First-principles data

r²SCAN gives In2Al2N3As in Pmm2, no. 25 (remark: without LO-TO splitting) a top zone-centre optical mode of 612 cm^-1. HSE predicts that Mg2Cd2HgSeTe4 in Cm, no. 8 (under biaxial strain of -3% in the (010) plane) (remark: without LO-TO splitting) has a top zone-centre optical mode of 294 cm^-1. BLYP predicts that K2YO6Br in Fm-3m, no. 225 (remark: without LO-TO splitting) has a top zone-centre optical mode of 644 cm^-1. r2SCAN+U gives Ba2Ti5O9 in Pmm2, no. 25 (remark: has imaginary modes; without LO-TO splitting) a top zone-centre optical mode of 627 cm^-1.